MgGeB2O6 (#15), at 300 K by r²SCAN -> lattice thermal conductivity along the a axis 16 W/(m K), κL,b 12 W/(m K), lattice part of the thermal conductivity along c 14 W/(m K)
Ca2CrO3(PO4) (Cm) by r2SCAN+U -> formation energy per atom -2.77 eV per atom